Calculated properties

With r²SCAN, we obtain for orthorhombic Sc6Rh2Zn [Immm, No. 71] an unscreened intraband plasma energy of 1.52 eV, a lowest principal unscreened plasma frequency of 1.25 eV, a lowest plasmon energy ħω_pl of 12.45 eV, a −Re(ε)/Im(ε) at a wavelength of 633 nm of 0.20, a fraction of incident sunlight absorbed by an opaque specimen of 42 % and a visible light transmittance of a 10 nm film of 27 %. With r²SCAN, we obtain for trigonal Mg6IrPd2 [P-3m1, No. 164] an unscreened intraband plasma energy of 5.30 eV, a lowest principal unscreened plasma frequency of 5.08 eV, a lowest plasmon energy ħω_pl of 13.10 eV, a −Re(ε)/Im(ε) at a wavelength of 633 nm of 0.62, a fraction of incident sunlight absorbed by an opaque specimen of 30 % and a visible light transmittance of a 10 nm film of 29 %.